Calculated properties

formula & space group & theory & remark & result \\
\hline
cubic SrRuO3 & Pm-3m & DFT (PBEsol) & doubtful & magnetic moment per formula unit 1.59 μB \\
orthorhombic La3IrO7 & Cmcm, No. 63 & AM05 & other calculations of this phase find no net moment & magnetic moment per formula unit 1.98 μB \\
Fe4Ni5Sn9 & Cmmm & r2SCAN meta-GGA & - & total spin moment per formula unit 0.00 μB \\
tetragonal Rh3Cu2In & P4/mmm, No. 123 & PBEsol+SOC & another spin order may be lower & total magnetization 1.21 μB per formula unit \\
orthorhombic Ca2Rh3Sn5 & Cmc21, No. 36 & r2SCAN meta-GGA & - & net magnetic moment 0.00 μB per formula unit \\
orthorhombic Ge2SeS & Pmc21, No. 26 & rev-vdW-DF2 & - & total spin moment 0.00 μB per formula unit \\
LaYSiS5 & P21/c & r2SCAN+rVV10 & - & total magnetization 0.00 μB per formula unit \\
tetragonal Cu2InBSe4 & I-42m, No. 121 & r2SCANh & - & total magnetic moment per formula unit 0.00 μB \\
Bi2MnTe4 & R-3m & r2SCAN+rVV10 & - & net moment 0.00 μB/formula unit \\
tetragonal ErAgOS & I-4m2, No. 119 & r2SCAN meta-GGA & another spin order may be lower & magnetic moment 2.89 μB/formula unit \\
tetragonal Co2VGe2 & I4/mmm, No. 139 & optB86b-vdW & another spin order may be lower & total spin moment 1.90 μB/formula unit \\
tetragonal LaTiN2 & P4/nmm, No. 129 & r2SCAN meta-GGA & - & total magnetization 0.00 μB per formula unit \\